compound  space group  method  mean Bader charge (Hf) [e]  mean Bader charge (Zn) [e]  mean Bader charge (C) [e]  mean Bader charge (Sb) [e]
Hf4ZnC2Sb  P-6m2  r2SCAN meta-GGA  1.66  -1.07  -2.27  -1.03